DFT (r2SCAN) predicts that Ce2AuP3 in Pnma has an energy above hull of 0.0 meV/atom, a cohesive energy of 4.82 eV/atom, a states at Fermi level of 0.35 per eV per atom, an unenhanced Sommerfeld coefficient of 4.92 mJ/(mol K²), a density of 7.21 g/cm³ and a formation energy with spin-orbit coupling of -1.238 eV/atom.

DFT (r2SCAN) predicts that RuCuZn2 in Fm-3m, cubic has an energy above hull of 85 meV/atom, a cohesive energy of 3.34 eV/atom, a states at Fermi level of 0.25 per eV per atom, an unenhanced Sommerfeld coefficient of 2.36 mJ/(mol K²) and a density of 9.53 g/cm³.